Computed values

Si3Se5S (P42/m); r2SCAN; magnetization M: 0.00 Bohr magnetons per atom
Mo4SiSe8 (F-43m); r2SCAN+rVV10; magnetization M: 0.00 Bohr magnetons per atom
thallium calcium chromium chloride TlCaCrCl6 (P-31c); r2SCAN+U+rVV10; magnetization M: 0.00 Bohr magnetons per atom
manganese rhodium tungsten oxide MnRh2WO8 (Cmmm), (100)-plane biaxial strain: -2.4%; r2SCAN; magnetization M: 0.28 Bohr magnetons per atom
potassium lead plutonium chloride KPbPu2Cl8 (Pmmm); r2SCAN+rVV10; magnetization M: 0.92 Bohr magnetons per atom
palladium selenide Pd5Se8 (F-43m); r2SCAN; magnetization M: 0.00 Bohr magnetons per atom
Li5RuO4 (C2/m); TM; magnetization M: 0.30 Bohr magnetons per atom
Ti-Mn compound TiMn (Pm-3m); r2SCAN; magnetization M: 0.47 Bohr magnetons per atom
zirconium(IV) molybdate (C2/m); rev-vdW-DF2; magnetization M: 0.00 Bohr magnetons per atom
BiMn3(IO3)(SeO3)7 (P1); r2SCAN; magnetization M: 0.00 Bohr magnetons per atom
MgVO3 (Cmcm); r2SCAN+U; magnetization M: 0.00 Bohr magnetons per atom
sodium lithium aluminum fluoride Na3Li2AlF9 (P-3m1); r2SCAN; magnetization M: 0.07 Bohr magnetons per atom